{"formula": "rhombohedral bismuth indium tin telluride BiInSn₆Te₈", "sg": "R3m", "xc": "DFT-r2SCAN", "cell volume (hexagonal axes) [Å³]": 1591, "number of atoms in the cell": 48}
{"formula": "monoclinic hafnium molybdenum arsenide HfMoAs₄", "sg": "Cm", "xc": "DFT-PBEsol", "cell volume (Z = 2) [Å³]": 214.4}
{"formula": "SrIr2As2", "sg": "I4/mmm", "xc": "vdW-DF3-opt2", "cell volume (Z = 2) [Å³]": 200.7}
{"formula": "ScIr5SnB3", "sg": "Pmc21", "xc": "DFT-r2SCAN", "cell volume [Å³]": 268.0, "number of atoms in the cell": 20, "volume per atom [Å³]": 13.40}
{"formula": "monoclinic palladium zinc silicide Pd₂ZnSi", "sg": "P2₁", "xc": "DFT-r2SCAN", "cell volume (8 atoms) [Å³]": 112.4}
{"formula": "monoclinic indium bismuth sulfide InBiS", "sg": "C2/m", "xc": "rVV10", "cell volume (Z = 4) [Å³]": 367.2, "volume per atom [Å³]": 30.60}
{"formula": "ScSi2TaO8", "sg": "I-4m2", "xc": "SevenNet-0 (machine-learned potential)", "cell volume (24 atoms) [Å³]": 255.6}
{"formula": "orthorhombic GeSiO₄", "sg": "Cmmm", "xc": "DFT-r2SCAN", "cell volume (12 atoms) [Å³]": 102.4}
{"formula": "CuCrP2S6", "sg": "Cc", "xc": "DFT-PBE", "cell volume [Å³]": 917.2, "number of atoms in the cell": 40}
{"formula": "CaAg2Au3", "sg": "P6/mmm", "xc": "DFT-r2SCAN", "cell volume [Å³]": 123.8, "number of atoms in the cell": 6}
{"formula": "AgLa", "sg": "Pm-3m", "xc": "MACE-MPA-0 (machine-learned potential)", "cell volume (Z = 1) [Å³]": 56.27}
{"formula": "berthierite (FeSb₂S₄)", "xc": "r2SCAN+D4", "cell volume (Z = 4) [Å³]": 607.6, "volume per atom [Å³]": 21.70}
{"formula": "monoclinic titanium tantalum oxide TiTaO₄", "sg": "P2/c", "xc": "DFT-r2SCAN", "cell volume [Å³]": 134.5, "number of formula units Z": 2}
{"formula": "rhombohedral bismuth tin selenide Bi₂Sn₃Se₆", "sg": "R-3m", "xc": "DFT-HSE06", "cell volume (hexagonal axes) [Å³]": 948.8, "number of formula units Z": 3}
{"formula": "monoclinic cesium potassium lithium antimonide Cs₃KLi₂Sb₂", "sg": "Pm", "xc": "DFT-PBEsol", "cell volume [Å³]": 320.7, "number of atoms in the cell": 8, "volume per atom [Å³]": 40.08}
{"formula": "trigonal titanium ruthenium molybdenum nitride TiRu₂MoN₄", "sg": "P3m1", "xc": "DFT-PBEsol", "cell volume (Z = 1) [Å³]": 78.45}
{"formula": "cubic SnZrSrPbO₆", "sg": "F-43m", "xc": "DFT-PBEsol", "cell volume (Z = 4) [Å³]": 552.1}
{"formula": "rock-salt potassium bromide", "sg": "Fm-3m", "xc": "DFT-PBEsol", "cell volume [Å³]": 280.7, "number of formula units Z": 4, "volume per atom [Å³]": 35.08}
{"formula": "tetragonal TiSb₂ (titanium diantimonide)", "sg": "P4/nmm", "xc": "DFT-PBEsol", "cell volume (Z = 2) [Å³]": 131.1}
{"formula": "cubic lithium zinc fluoride Li₆ZnF₈", "sg": "Fm-3m", "xc": "DFT-r2SCAN", "cell volume (60 atoms) [Å³]": 543.0}
{"formula": "monoclinic YHOSe", "sg": "P2₁/m", "xc": "OFR2", "cell volume (Z = 2) [Å³]": 130.3}
{"formula": "trigonal Ti-Ru-Os-Al compound TiRu₂OsAl₂", "sg": "P-3m1", "xc": "DFT-r2SCAN", "cell volume (Z = 2) [Å³]": 165.0}
{"formula": "triclinic BiSbAs₂O₁₀", "sg": "P-1", "xc": "DFT-PBEsol", "cell volume [Å³]": 204.0, "number of formula units Z": 1, "volume per atom [Å³]": 14.57}
{"formula": "tetragonal Fe-Rh-Ir compound FeRhIr₂", "sg": "I-4m2", "xc": "DFT-r2SCAN", "cell volume [Å³]": 109.1, "number of atoms in the cell": 8, "volume per atom [Å³]": 13.64}